Computed values

orthorhombic Zn3MnO4 (space group Pmmm) | r2SCAN | total spin moment 0.00 μB per formula unit
tetragonal ScCo2Sn (space group P4/mmm) | HSE06 (remark: other calculations of this phase find no net moment) | magnetic moment 1.15 μB per formula unit
orthorhombic ScCoIn2 (space group Cmcm) | r2SCAN | magnetic moment 0.00 μB/formula unit
triclinic NiCr2Ti3(PO4)6 (space group P1) | r2SCAN+U | net moment 10.00 μB per formula unit
tetragonal K2MgF4 (space group I4/mmm) | r2SCAN | total magnetic moment per formula unit 0.00 μB
rhombohedral boron monoselenide (space group R3m) | vdW-DF-cx | total spin moment 0.00 μB/formula unit
YAuF6 (space group C2) | r2SCAN | total spin moment 0.00 μB per formula unit
CrMnO4 (space group Cmmm) | LDA (remark: other calculations of this phase find no net moment) | net magnetic moment 0.84 μB per formula unit
double perovskite Ba2HoSbO6 | r2SCAN (remark: not the ground state) | magnetic moment 4.0 μB/formula unit
orthorhombic Fe5Pt6Mn (space group Cmmm) | WC (remark: other calculations of this phase find no net moment) | total spin moment 20.44 μB/formula unit
tetragonal TiMn2Cd (space group P4/mmm) | TM (remark: doubtful; another spin order may be lower) | magnetic moment per formula unit 3.89 μB
hexagonal Nb2Cu3Al (space group P6_3/mmc) | r2SCAN+D3(BJ) | magnetic moment 1.69 μB per formula unit
rhombohedral CsTmO2 (space group R-3m) | r2SCAN (remark: other calculations of this phase find no net moment) | net moment per formula unit 2.0 μB
tetragonal Mn3AsH (space group P4/mmm) | r2SCAN | total magnetic moment 2.93 μB per formula unit
orthorhombic YSc2Ir (space group Pnma) | r2SCAN | net moment 0.27 μB/formula unit
monoclinic Co5Ge3 (space group C2/c) | r2SCAN | net magnetic moment 0.00 μB per formula unit
CuNbO3 (space group C2/m) | r2SCAN+rVV10 | total magnetic moment per formula unit 0.00 μB
K2BaSnSe4 (space group I-42d) | PBE | net moment 0.00 μB/formula unit
monoclinic Ca4GeSeS4 (space group P2_1/m) | r2SCAN+rVV10 | magnetic moment 0.00 μB per formula unit
tetragonal Rh2InGa (space group P4/mmm) | r2SCAN | net moment per formula unit 0.00 μB
rhombohedral TlSbSe2 (space group R-3m) | r2SCAN | total spin moment 0.00 μB/formula unit
orthorhombic Al2CoCu2 (space group Fmmm) | PBEsol | total magnetic moment per formula unit 0.34 μB
C4H14F4N2O2V (space group P-1) | r2SCAN+rVV10 | net moment 1.00 μB/formula unit
hexagonal dicobalt phosphide | LDA | total magnetic moment per formula unit 0.97 μB
HfNi7 (space group P-6m2) | r2SCAN (remark: another spin order may be lower) | magnetic moment 2.20 μB/formula unit
Ac3IrPt2Sn3 (space group P-62m) | r2SCAN | net magnetic moment 0.00 μB per formula unit
monoclinic Sn4O7 (space group P2_1/c) | r2SCAN | total spin moment per formula unit 0.00 μB
trigonal thallium(I) sulfide (space group P-3m1) | r2SCAN+rVV10 | total spin moment 0.00 μB per formula unit
V4Os3Co (space group P4/mmm) | optPBE-vdW (remark: another spin order may be lower) | total spin moment 1.64 μB per formula unit
monoclinic Cs2Cu2PdO4 (space group P2_1/m) | r2SCAN | magnetic moment 0.00 μB/formula unit
orthorhombic RuCu2Pt2Pd4 (space group Imm2) | r2SCAN (remark: another spin order may be lower) | net moment 3.78 μB/formula unit
Ba3GdLuS6 (space group R-3c) | r2SCAN+rVV10 | total magnetic moment per formula unit 7.00 μB